scheelite-type YVO₄ in I4₁/a by PET-OMAD-S (machine-learned potential) → cell volume (24 atoms) 278.4 Å³
Bi₄MgS₇ in Cm by r2SCAN+rVV10 → cell volume (24 atoms) 589.4 Å³, volume per atom 24.56 Å³
LaIrSn₃ in I4mm by PET-OMAD-S (machine-learned potential) → cell volume (10 atoms) 245.7 Å³
Pb₂Si₂CGe₃ in Cmm2 by PET-MAD-S 1.6 (machine-learned potential) → cell volume (Z = 4) 729.5 Å³
Fe₃Ge₄Sb₃ in Im3̄m by r2SCAN → cell volume 663.6 Å³, number of formula units Z 4
wurtzite CdSe in P6₃mc by PBE → cell volume (4 atoms) 119.9 Å³, volume per atom 29.97 Å³
InBiTe2 in R-3m by BLYP → cell volume (hexagonal axes) 466.6 Å³, number of formula units Z 3
Ti₂In₂N in R3̄m by r2SCAN → cell volume (hexagonal axes) 246.7 Å³, number of formula units Z 3